| compound | space group | theory | result |
|---|---|---|---|
| CuMnO3 | P1 | r²SCAN+U | cell volume (Z = 4) 186.2 Å³ |
| tantalum niobium sulfide (TaNbS4) | No. 6 | optPBE-vdW | unit cell volume 122.0 Å³; number of atoms in the cell 6 |